Simulation summary

formula; symmetry; functional; energy above the hull (EAH) [meV atom⁻¹]; cohesive energy E_c [eV/atom]; density of states at the Fermi level [per eV per atom]; unenhanced Sommerfeld coefficient γ [mJ/(mol K²)]; ρ [g/cc]; energy of formation including the spin-orbit interaction [eV/atom]
Ag2BaAsTe4; I222; r²SCAN+rVV10; 97; 3.19; 0.42; 7.92; 6.08; -0.479
AmAgCsTe3; Cmcm; r²SCAN+rVV10; 40; 3.33; 0.49; 6.90; 6.70; -1.009